DFT-r2SCAN predicts that CrCo5Al4 (space group P4/mmm, no. 123) has an incompressibility of 197 GPa.
r2SCAN+SOC gives electron transport in yttrium metaphosphate (space group Cc, no. 9) a thermopower at 900 K for a doping level of 1e+18 cm⁻³ of -562 uV/K, a thermopower at 900 K for a doping level of 1e+19 cm⁻³ of -364 uV/K and a thermopower at 900 K for a doping level of 1e+20 cm⁻³ of -178 uV/K.
GLLB-SC gives ordered Mg0.5Cd0.5S0.5Se0.5 (space group Pmm2, no. 25) (P = 0.5 GPa) a theoretical lowest direct band-gap energy E_dir of 3.184 eV.
DFT-r2SCAN gives Cu3Mn2O8 (space group P-1, no. 2) an antiferromagnetic transition temperature of 197 K, a MFA critical temperature T_c of 346 K, a paramagnetic Curie temperature θ_p of -255 K and a spin-wave bandwidth of 275 meV.
DFT-r2SCAN predicts that CsC4O3N2H4I (space group P-1) has a largest phonon frequency in the Brillouin zone of 3237 cm-1, a maximum ω_LO(Γ) of 3235 cm-1, a phonon band centre of 901 cm-1, a Θ_D from the first moment of the phonon DOS of 1728 K, a largest frequency gap in the phonon band structure of 1211 cm-1 and a ZPVE of 167.5 meV/atom.
DFT-r2SCAN predicts that ScMg2Rh3 (space group P-3m1, no. 164) has a hyperbolic bandwidth of 0.00 eV and an average imaginary part of the interband relative permittivity (800–2500 nm) of 24.
r2SCAN+rVV10 predicts that a-AlSiHfOxNy (Al:Si:Hf = 52:35:13, O:N = 50:50) (remark: a learned potential made the glass) has a density d of 4.18 g/cm^3.
DFT-r2SCAN gives Sr3Cu4Sn4 (space group I-43m) a Fermi-level density of states g(E_F) in the presence of SOC of 0.43 per eV per atom.